Calculations on orthorhombic BaLaCuSe$_{3}$ in Cmcm with PET-MAD-S 1.6 (machine-learned potential) yield an average volume per atom of 28.0 Å³/atom. Calculations on orthorhombic YCd$_{3}$ in Cmcm with r²SCAN yield an optical dielectric constant (real part, 633 nm) of -8.0 and an imaginary part of the relative permittivity at 633 nm of 14. Calculations on monoclinic RbBiIF$_{3}$ in C2/m with r2SCAN shifted to the HSE06 gap+SOC yield an index of refraction at 589 nm almost perpendicular to the ab-plane of 1.97, a n (λ = 589 nm, E at 9° to a) of 2.04 and an index of refraction for b-polarized light (589 nm) of 2.13. With r²SCAN, we obtain for monoclinic Mg$_{2}$Ag$_{3}$Ga in P2/m an average net Bader charge per Mg atom of 1.57 e, an average net Bader charge per Ag atom of -1.06 e and an average net Bader charge per Ga atom of 0.04 e. Calculations on CHCuN7 in P212121 with r2SCAN+rVV10 shifted to the HSE06 gap yield a direct absorption edge (α = 1 μm⁻¹) of 3.28 eV, a theoretical excess of the optical onset over the energy gap of 0.12 eV, a direct absorption edge (α = 10 μm⁻¹) of 3.28 eV, a coefficient of direct absorption for 589 nm light of 0.00 per μm and a maximum theoretical PV efficiency for a 0.5-micrometer-thick absorber (direct absorption only) of 2.3 %. With r2SCAN+rVV10, we obtain for non-crystalline SiAsSe (atomic ratio Si:As:Se = 36:28:36) (remark: a learned potential made the glass) a harmonic specific heat at 100 K of 0.225 kJ/(kg K), a harmonic specific heat at 150 K of 0.290 kJ/(kg K), a harmonic specific heat at 200 K of 0.330 kJ/(kg K), a harmonic specific heat at 250 K of 0.356 kJ/(kg K), a harmonic specific heat at 300 K of 0.372 kJ/(kg K) and a harmonic specific heat at 400 K of 0.391 kJ/(kg K). With HSE, we obtain for rhombohedral Rb$_{4}$Y$_{3}$InO$_{8}$ in R$\bar{3}$m a theoretical electronic band gap of 4.30 eV. With r2SCAN+SOC, we obtain for conduction-band electrons in orthorhombic CdSiAsP in I2$_{1}$2$_{1}$2$_{1}$ a highest power factor normalised by the relaxation time at 300 K with a Seebeck coefficient of magnitude no less than 100 microvolts per K of 6.3 ×10¹⁰ W/(m K² s) and a highest power factor normalised by the relaxation time at 600 K with a Seebeck coefficient of magnitude no less than 100 microvolts per K of 23 ×10¹⁰ W/(m K² s). Calculations on hexagonal Y$_{2}$ZrBeB$_{5}$ in P$\bar{6}$m2 with r²SCAN yield a density ρ of 5.09 g/cc, an energy relative to the most stable decomposition products of 115 meV/atom and a N(E$_{F}$) of 0.32 per eV per atom. With r²SCAN, we obtain for ScTaNbO6 in P42nm an average net Bader charge per Sc atom of 2.14 e, an average net Bader charge per Ta atom of 3.04 e, an average net Bader charge per Nb atom of 2.56 e and an average net Bader charge per O atom of -1.29 e. Calculations on trigonal CdCo$_{7}$O$_{8}$ in P3m1 with MACE-MPA-0 (machine-learned potential) (remark: not the ground state) yield an average volume per atom of 12.9 Å³/atom. Calculations on MgTi2O4 in Imma with r2SCAN+U yield a formation enthalpy of -3.07 eV atom⁻¹. With r2SCAN+D4, we obtain for TiTaSe in P4/nmm a shear modulus of 45 GPa and a tensile modulus of 109 GPa. With r2SCAN+U, we obtain for trigonal NaCuMnCl$_{6}$ in P312 a J$_{s}$ of 0.17 T and a spin polarization ratio at the Fermi level of 100 %. Calculations on Pt4B in R-3m with PET-OMAD-S (machine-learned potential) yield an average volume per atom of 13.9 Å³/atom. Calculations on a tetragonal MgZrNi$_{2}$Bi$_{2}$(110) slab in I$\bar{4}$2d (MgZrNi$_{2}$Bi$_{2}$ termination above MgZrNi$_{2}$Bi$_{2}$) with r²SCAN yield a half the trace of the surface stress tensor (tensile positive) of 1.4 N/m.